DFT results

[r²SCAN] Ni₅RuZn₆ in Cmmm: distance to the convex hull = 23 meV/atom, E_coh = 3.41 eV atom⁻¹, total DOS at the Fermi energy = 0.32 per eV per atom, bare electronic specific heat coefficient γ = 9.0 mJ/(mol K²), D_calc = 9.17 g/cc